orthorhombic C4Si3Ti [Amm2, #38] by MACE-MPA-0 (machine-learned potential) -> B0 186 GPa
Nb2VB2 [P4/mbm] by DFT-r2SCAN -> B0 257 GPa
orthorhombic lithium chromium chloride (Li5CrCl8) [Cmmm, #65] by r2SCAN+U -> B0 26 GPa
B3AsO6 [C2] by DFT-r2SCAN -> B0 58 GPa